Simulation summary

With PBEsol, we obtain for Ta2NbN3 (space group No. 189) a conventional cell volume of 127.8 Å³ and a number of formula units Z of 2.
Calculations on CoCu2Al3 (space group Fmm2) with PBEsol yield a conventional cell volume of 320.7 Å³ and a number of atoms in the cell of 24.
Calculations on BaBi2O6 (space group No. 162) with LDA yield a conventional cell volume (9 atoms) of 155.0 Å³.
With HSE06, we obtain for In2Al2BP5 (space group Cm) a conventional cell volume (Z = 2) of 403.9 Å³.
With r2SCANh, we obtain for Zn16Nb7PN24 (space group No. 6) a conventional cell volume of 587.5 Å³ and a number of formula units Z of 1.
Calculations on CaRh2Si2 (space group No. 139) with r2SCAN yield a conventional cell volume (Z = 2) of 166.0 Å³.
With SevenNet-l3i5 (machine-learned potential), we obtain for Pb2P2O5 (space group No. 71) a conventional cell volume of 361.8 Å³ and a number of atoms in the cell of 18.
Calculations on Zr2NCl (space group No. 187) with PBE yield a conventional cell volume of 60.84 Å³ and a number of atoms in the cell of 4.
With LDA, we obtain for In2TeSe (space group No. 160) a conventional cell volume (hexagonal axes) of 374.5 Å³ and a number of formula units Z of 3.
With SevenNet-l3i5 (machine-learned potential), we obtain for dicopper antimonide (space group No. 225) a conventional cell volume of 223.5 Å³ and a number of atoms in the cell of 12.
With PBE, we obtain for MnCoS2 (space group R-3m) a conventional cell volume (hexagonal axes, Z = 3) of 176.1 Å³ and a volume per atom of 14.67 Å³.
With BEEF-vdW, we obtain for In2AlN2As (space group P3m1) a conventional cell volume (Z = 2) of 217.1 Å³.
Calculations on Y3AuAg2 (space group P-3m1) with HSE06 yield a conventional cell volume of 142.8 Å³ and a number of atoms in the cell of 6.
With r2SCAN, we obtain for Y11Co4Al9 (space group No. 65) a conventional cell volume of 1040 Å³ and a number of formula units Z of 2.
With PET-MAD-S 1.6+D3(BJ) (machine-learned potential), we obtain for NaAu2AlF6 (space group No. 148) a conventional cell volume (hexagonal axes) of 378.4 Å³, a number of formula units Z of 3 and a volume per atom of 12.61 Å³.
Calculations on La6SiC2I6 (space group No. 12) with rev-vdW-DF2 yield a conventional cell volume (30 atoms) of 988.5 Å³.
With MACE-MPA-0 (machine-learned potential), we obtain for Zr5CdPb3 (space group No. 193) a conventional cell volume (18 atoms) of 416.3 Å³.
With PBE, we obtain for B2 VRu a conventional cell volume (2 atoms) of 27.12 Å³.
Calculations on trigonal Se (space group P3221) with r2SCAN+D4 (remark: doubtful: it relaxed to a cell whose proportions differ from the given one's by over 8%) yield a conventional cell volume (3 atoms) of 81.94 Å³.
Calculations on MgCd3SeSTe2 (space group No. 6) with r2SCAN yield a conventional cell volume of 243.4 Å³ and a number of formula units Z of 1.
With r2SCAN, we obtain for 6H-perovskite Ba3CeRu2O9 a conventional cell volume (Z = 2) of 442.8 Å³.
Calculations on Cd2InVAs4 (space group No. 82) with PBE yield a conventional cell volume of 436.0 Å³ and a number of atoms in the cell of 16.
Calculations on ScGaN2 (space group P3m1) with PET-OMAD-S (machine-learned potential) yield a conventional cell volume of 153.0 Å³ and a number of formula units Z of 3.
With PBE, we obtain for L10 NiCu (space group P4/mmm) a conventional cell volume of 22.73 Å³ and a number of formula units Z of 1.
Calculations on Sc3SiB5 (space group No. 189) with r2SCAN+rVV10 yield a conventional cell volume of 99.00 Å³, a number of atoms in the cell of 9 and a volume per atom of 11.00 Å³.
With HSE06, we obtain for MoPt2 (space group No. 71) a conventional cell volume (Z = 2) of 89.37 Å³.
With r2SCAN, we obtain for Ca2MgZn5 (space group Cmcm) a conventional cell volume (32 atoms) of 664.6 Å³.
With r2SCAN, we obtain for Mg3ZnO4 (space group No. 129) a conventional cell volume of 150.5 Å³ and a number of atoms in the cell of 16.
With PBE, we obtain for Sc2NiFeO6 (space group No. 146) a conventional cell volume (hexagonal axes, 30 atoms) of 322.0 Å³.
With r2SCAN, we obtain for V4Co2Si5 (space group No. 72) a conventional cell volume of 533.3 Å³ and a number of formula units Z of 4.
Calculations on MgMn2SnO6 (space group No. 146) with r2SCAN+U yield a conventional cell volume (hexagonal axes, 30 atoms) of 325.2 Å³.
Calculations on Si8GeC7 (space group No. 6) with GFN1-xTB (tight binding) yield a conventional cell volume of 207.7 Å³ and a number of formula units Z of 1.